Computed values

Mg3HgTe4 (space group P-43m); DFT (r2SCAN) (remark: signs depend on the cell's orientation); second-harmonic coefficient (d14): 36.2 pm/V